Simulation summary

## In2F3 [C2/m]
r2SCAN meta-GGA results
static permittivity: 22.0